PtNiO2 [R-3m, no. 166], double counting: following, bands: r2scan, kelvin: 600 by r2SCAN+DMFT at 600 K (remark: with mostly assumed scattering) -> electronic thermal conductivity κe in the paramagnetic state at 600 K from DMFT 67.7 W/m·K